DFT results

[vdW-DF-C09] K4CdZnSn2 (space group Cm, No. 8) (remark: doubtful: it includes the strain energy of another functional's geometry): heat of formation = -0.22 eV atom⁻¹
[r2SCAN] alpha-BeSO4: heat of formation = -1.98 eV atom⁻¹ [experimental value: formation enthalpy -1197 kJ/mol (298 K)]
[r2SCAN+rVV10] GeSbTe2I (space group R-3m, No. 166): heat of formation = -0.16 eV atom⁻¹
[r2SCAN+rVV10] ZnB2Se4 (space group Pban, No. 50): heat of formation = -0.22 eV atom⁻¹
[r2SCAN] Ni12AlSi3 (space group P4/mmm, No. 123): heat of formation = -0.43 eV atom⁻¹
[r2SCAN+U] SrYNiO4 (space group I4mm, No. 107): heat of formation = -2.65 eV atom⁻¹
[r2SCAN] ordered Mg0.75Zn0.25Se (space group P-43m, No. 215): heat of formation = -1.30 eV atom⁻¹
[r2SCAN+rVV10] CuMnInSe3 (space group C2221): heat of formation = -0.66 eV atom⁻¹
[SCAN] ordered PdIn0.5Ga0.5 (space group Fm-3m, No. 225): heat of formation = -0.50 eV atom⁻¹
[r2SCAN] elpasolite Cs2NaBiF6 (space group Fm-3m): heat of formation = -2.86 eV atom⁻¹
[WC] Li2Se2SbPS2 (space group Pm) (remark: doubtful: it includes the strain energy of another functional's geometry): heat of formation = -0.68 eV atom⁻¹
[r2SCAN] ZrTi3V8 (space group Cm): heat of formation = 0.08 eV atom⁻¹
[r2SCAN] LiBa2BrO6 (space group Fm-3m): heat of formation = -1.57 eV atom⁻¹
[r2SCAN+U] MgMn(CO3)2 (space group R-3): heat of formation = -2.08 eV atom⁻¹
[r2SCAN] Y2RhAl4Ge2 (space group I4/mmm): heat of formation = -0.83 eV atom⁻¹
[r2SCAN] Zn5Ga7 (space group C2/m, No. 12): heat of formation = 0.10 eV atom⁻¹